DFT results

Formula & Symmetry & Theory & Remark & Net moment per formula unit [μB] \\
\hline
MnVO3(AsO4) & P1 & r²SCAN+U & - & 0.00 \\
KBa3Ge2Ta2O12 & Pn-3m & r2SCAN & - & 0.00 \\
AgBiS2 & R-3m, no. 166 & HSE06 & - & 0.00 \\
Li2ZnF4 & Imma & r2SCAN & - & 0.00 \\
BaSr2NiS4 & C2/c & GAM & not the ground state & 2.0 \\
LiI3 & P-62m, no. 189 & r²SCAN+D4 & - & 0.00 \\
Sr2PbHf2O7 & I4/mmm & r2SCAN & - & 0.00 \\
TiCrGaC & P63mc, no. 186 & r2SCAN & - & 0.00 \\
K5AgPb3I12 & P2/m, no. 10 & HSEsol & - & 0.00 \\
LaPt2Al3 & P6/mmm, no. 191 & r2SCAN & - & 0.00 \\
Mn2O3Br & R-3m, no. 166 & PBE & - & 4.00 \\
TaCoSi & Pnma, no. 62 & PBEsol & - & 0.00 \\